Ga3Hf4Si5 (Cm, #8) was studied in DFT (PBEsol), where its bulk modulus B0 equals 132 GPa.
Within PET-OMat-S (machine-learned potential), BeKN (Cmce, #64) (remark: doubtful: it relaxed to a cell whose proportions differ from the given one's by over 8%) is found to have a bulk modulus B0 of 39 GPa.
Within DFT (r2SCAN), Fe2NiPtN (P4/mmm) is found to have a bulk modulus B0 of 219 GPa.
CuFeSb (P4/nmm, #129) was studied in DFT (r2SCAN), where its bulk modulus B0 equals 106 GPa.
Within DFT (r2SCAN), Al2ScYO6 (I41/a, #88) is found to have a bulk modulus B0 of 178 GPa.
sodium aluminum tungstate (C2/c, #15) was studied in DFT (r2SCAN), where its bulk modulus B0 equals 44 GPa.
HfRu2Si (Fm-3m, #225) was studied in DFT (r2SCAN), where its bulk modulus B0 equals 247 GPa.
OsRe2C (P63/mmc, #194) was studied in DFT (PBEsol), where its bulk modulus B0 equals 411 GPa.
Within r²SCAN+rVV10, Ba4AsS2 (Cmcm, #63) is found to have a bulk modulus B0 of 34 GPa.
Ti7MnSr5Ba3O24 (Cm, #8) was studied in r²SCAN+U, where its bulk modulus B0 equals 145 GPa.
TlAgO2 (R-3m, #166) was studied in DFT (PBEsol), where its bulk modulus B0 equals 102 GPa.
Within r²SCAN+U, MnBa2TeO6 (Fm-3m, #225) is found to have a bulk modulus B0 of 128 GPa.
CrCu4S4 (I-42m, #121) was studied in DFT (r2SCAN), where its bulk modulus B0 equals 82 GPa.
cubic diamond (carbon) was studied in MS2, where its bulk modulus B0 equals 466 GPa. Experimentally, C (Fd-3m) has a bulk modulus of 442 GPa (diamond).
Pt2WS4Te2 (C2/m, #12) was studied in PET-OMat-S (machine-learned potential), where its bulk modulus B0 equals 25 GPa.
Within DFT (r2SCAN), antiperovskite TlY3C is found to have a bulk modulus B0 of 83 GPa.